{"formula": "SrMnAs₂O₈", "sg": "C2/m", "xc": "r2SCAN+U shifted to the HSE06 gap", "index of refraction at 22° to the a-axis for a wavelength of 589 nm": 1.98, "refractive index at 589 nm for light polarized along b": 2.00, "n at 589 nm along the indicatrix axis 18° from the crystallographic c axis": 2.03}
{"formula": "LiHI", "sg": "Immm", "xc": "r2SCAN+rVV10", "E_form [eV/atom]": -0.88}
{"formula": "ordered AlAs₀.₅P₀.₂₅Sb₀.₂₅", "sg": "I4̄", "xc": "MS1", "mh* (harmonic average over directions) [m_e]": 0.296}
{"formula": "Ir₃Mg", "sg": "Imm2", "xc": "r²SCAN", "mean density of states in a window of roughly ±0.4 eV centred on EF [states/eV per atom]": 0.516}
{"formula": "Mn₀.₂₅Co₀.₇₅B", "sg": "Pnma", "case": "random alloy", "xc": "r²SCAN", "average Mn–B bond length [angstrom]": 2.15, "average Co–B bond length [angstrom]": 2.12}
{"formula": "V₂OF₅", "sg": "P1", "xc": "HSE06", "largest sphere-integrated V moment magnitude [μ_B]": 1.47, "largest sphere-integrated O moment magnitude [μ_B]": 0.17}
{"formula": "C₁₄H₃₂N₂O₈P₂", "sg": "P1̄", "xc": "r²SCAN", "Eg (r2SCAN, no SOC) [eV]": 4.61}
{"formula": "Ga2Ge2TeS", "sg": "P2/m", "xc": "r2SCAN+rVV10", "computed electronic band gap [eV]": 0.77}
{"formula": "GaBeCuSe₃", "sg": "Cm", "case": "vanadium at the Cu position", "xc": "r2SCAN with HSE06 band edges", "remark": "further charges may be stable", "number of unpaired electrons in the +2 charge state": 2, "number of unpaired electrons in the +1 charge state": 3, "number of unpaired electrons in the 0 charge state": 4, "number of unpaired electrons in the -2 charge state": 4}
{"formula": "AuAgYLa", "sg": "F4̄3m", "xc": "r²SCAN", "wavelength of the reflectance dip [nm]": 540, "reflectance at the dip [%]": 39}
{"formula": "V14Mo14O76Te", "sg": "P1", "xc": "r2SCAN+rVV10", "remark": "the magnetic order is undecided", "magnetic moment per atom [μ_B/atom]": 0.04}
{"formula": "ordered GaSb₀.₇₅As₀.₂₅", "sg": "I4̄2m", "case": "electrons", "xc": "r2SCAN with spin–orbit coupling", "remark": "The undoped crystal's own electrons and holes change the coefficient by 10 μV/K or more up to 10¹⁸ per cm³ at 600 K and up to 10¹⁹ at 900 K, and the second set's often at heavier doping and lower temperature too. Those values hang on the gap, and on giving electrons and holes the same relaxation time. r2SCAN usually makes a gap too narrow. HSE06 gives these bands a gap of 0.73 eV", "max. power factor/τ (Seebeck magnitude ≥ 100 μV/K, T = 300 K) [×10¹⁰ W/(m K² s)]": 3.9, "max. power factor/τ (Seebeck magnitude ≥ 100 μV/K, T = 600 K) [×10¹⁰ W/(m K² s)]": 17, "max. power factor/τ (Seebeck magnitude ≥ 100 μV/K, T = 900 K) [×10¹⁰ W/(m K² s)]": 49}
{"formula": "PbTe (lead telluride)", "sg": "P6₃/mmc", "xc": "HSE06", "computed minimum direct energy gap [eV]": 1.52, "computed E_gap with SO coupling [eV]": 0.40, "computed spin-orbit-corrected direct band-gap energy [eV]": 0.40, "measured": "PbTe (Fm-3m): band gap = 0.31 eV (direct); PbTe (rocksalt, Fm-3m): smallest direct gap = 0.32 eV (300 K)"}
{"formula": "Sn₂In₂O₇", "sg": "Fd3̄m", "xc": "r2SCAN shifted to the HSE06 gap", "direct-transition absorption coefficient α(589 nm) [per μm]": 0.00, "photovoltaic efficiency limit of a 0.5 μm film from direct optical transitions [%]": 3.1}
{"formula": "BaGd2PtO5", "sg": "P4/mbm", "case": "at 600 K", "xc": "r²SCAN", "wavenumber below which modes carry 50% of the heat in a polycrystal with 100 nm grains [1/cm]": 76, "wavenumber below which modes carry 90% of the heat in a polycrystal with 100 nm grains [1/cm]": 417}
{"formula": "BaSnF6", "sg": "R-3m", "xc": "r²SCAN", "formation energy relative to the convex hull [meV/atom]": 6, "cohesion energy [eV/atom]": 4.69, "crystal density [g/cm^3]": 5.08, "energy of formation including the spin-orbit interaction [eV/atom]": -3.361}